When CeY2Fe9 (space group R-3m) is calculated with r2SCAN with spin-orbit coupling in second variation, the orbital moment m_L of the most magnetic atom calculated with r²SCAN is 0.027 μ_B.